Simulation summary

formula, symmetry, system, method, median free path (heat carriers) [nm], median speed (heat carriers) [km/s], median lifetime (heat carriers) [ps]
AlIn3Sb4, "P-43m, cubic", temp. 600 K, r2SCAN+rVV10, 97, 1.9, 55